First-principles data

formula; space group; case; functional; work function [eV]; experimental value
gray As; R-3m; (0001) surface; r²SCAN+rVV10; 4.45; As (R-3m): work function 3.75 eV (photoelectric)
Heusler YPd₂Sn; -; (110)-oriented surface, slab thickness = 7.1 Å; PBEsol; 3.66; -
RuBe₃; #14; (101)-oriented surface; r2SCAN; 4.85; -
PdAuNiSn₂; #156; (112̄0)-oriented surface, slab thickness = 8.7 Å; PBEsol; 4.63; -